Calculated properties

FeNi4 (space group No. 71) by r2SCAN meta-GGA => ε″ (interband, 3 eV) 13, ε″ (interband, 5 eV) 4.8
PtS6Cl2 (space group No. 2) by r2SCAN+rVV10 => E_hull 63 meV/atom, E_coh 3.25 eV per atom, mass density 3.70 g cm⁻³, spin-orbit-corrected formation energy per atom -0.220 eV per atom